DFT-r2SCAN predicts that an AlSiSe3(0001) slab (space group P-31m) has a surface energy of 0.03 J/m2.

DFT-r2SCAN gives intermetallic Y2Mg5 (space group Ibam) an absorption of a small sphere in water (400 to 700 nm) of 27 μm²/μm³ and an absorption of a small sphere in water (700 to 1350 nm) of 4.7 μm²/μm³.

DFT-r2SCAN predicts that NaCuCrS3 (sodium copper chromium sulfide) (space group P21/m) has a magnetic moment of 0.39 μB/atom.

DFT-HSE06 gives La3VO6 (lanthanum vanadium oxide) (space group Cmc21) a sizes of the largest moments within atomic spheres (V) of 1.45 μB.